InSSc2 (P63/mmc) | r²SCAN | transport spin polarisation Pt (negative for minority spin) 0.00 % | lowest plasma frequency ωp along any direction 2.27 eV | ωp (maximum over directions) 3.75 eV | ρλ product 19.6 10⁻¹⁶ Ω m² | ρλ figure of merit along the optimum axis 16.0 10⁻¹⁶ Ω m² | ρλ along the worst axis 35.5 10⁻¹⁶ Ω m²